Simulation summary

At the r2SCAN meta-GGA level, Mn$_{3}$GeN in #140 shows a mean Bader atomic volume of manganese of 10.9 Å³, a mean Bader atomic volume of germanium of 19.9 Å³ and a mean Bader atomic volume of nitrogen of 10.0 Å³.